{"compound": "ZrAl3", "space_group": "Fmmm, no. 69", "method": "DFT-PBEsol", "remark": "doubtful: it relaxed to a cell whose proportions differ from the given one's by over 8%", "volume of the conventional unit cell [Å³]": 546.3, "number of atoms in the cell": 32, "volume per atom [Å³]": 17.07}
{"compound": "GeTe", "space_group": "R-3m", "method": "r2SCAN+rVV10", "volume of the conventional unit cell (hexagonal axes, 12 atoms) [Å³]": 341.8}
{"compound": "LaCo2Ge2", "space_group": "I4/mmm, no. 139", "method": "DFT-PBEsol", "volume of the conventional unit cell (Z = 2) [Å³]": 165.4, "volume per atom [Å³]": 16.54}
{"compound": "InAlGa2O6", "space_group": "R3, no. 146", "method": "DFT-PBEsol", "volume of the conventional unit cell (hexagonal axes) [Å³]": 304.7, "number of formula units Z": 3, "volume per atom [Å³]": 10.16}
{"compound": "AgBiW2O8", "space_group": "P-1, no. 2", "method": "HSEsol", "volume of the conventional unit cell (Z = 1) [Å³]": 159.5, "volume per atom [Å³]": 13.29}
{"compound": "Ti2SnS5Se", "space_group": "P3m1, no. 156", "method": "optB88-vdW", "volume of the conventional unit cell [Å³]": 191.5, "number of formula units Z": 1}
{"compound": "CaMn2Ge2", "space_group": "Fmmm, no. 69", "method": "DFT-PBEsol", "volume of the conventional unit cell [Å³]": 333.9, "number of formula units Z": 4, "volume per atom [Å³]": 16.69}
{"compound": "Sc3Bi2", "space_group": "R-3m, no. 166", "method": "r2SCAN+rVV10", "volume of the conventional unit cell (hexagonal axes) [Å³]": 801.8, "number of formula units Z": 6}
{"compound": "TiAl", "space_group": "P-6m2, no. 187", "method": "DFT-PBEsol", "volume of the conventional unit cell (Z = 1) [Å³]": 32.38}
{"compound": "Cs4PbGe3Cl12", "space_group": "Im-3m", "method": "r2SCAN+rVV10", "volume of the conventional unit cell (Z = 2) [Å³]": 1215}
{"compound": "Sr7CrZr8(BO3)16", "space_group": "P-1, no. 2", "method": "r2SCAN0", "volume of the conventional unit cell (80 atoms) [Å³]": 948.8, "volume per atom [Å³]": 11.86}
{"compound": "SrMnSn", "space_group": "P4/nmm, no. 129", "method": "CHGNet 0.3.0 (machine-learned potential)", "volume of the conventional unit cell (6 atoms) [Å³]": 169.9}
{"compound": "ordered Mg0.25Cd0.5Zn0.25Te", "space_group": "Pmm2, no. 25", "method": "DFT-PBEsol", "volume of the conventional unit cell (8 atoms) [Å³]": 258.5, "volume per atom [Å³]": 32.31}
{"compound": "SrPbTi2O6", "space_group": "I4mm, no. 107", "method": "DFT-r2SCAN", "volume of the conventional unit cell [Å³]": 246.2, "number of atoms in the cell": 20, "volume per atom [Å³]": 12.31}
{"compound": "SrCu4Sn", "space_group": "F-43m, no. 216", "method": "DFT-r2SCAN", "volume of the conventional unit cell [Å³]": 397.9, "number of atoms in the cell": 24}
{"compound": "SnSiGe3O9", "space_group": "C2, no. 5", "method": "HISS", "volume of the conventional unit cell [Å³]": 341.1, "number of formula units Z": 2}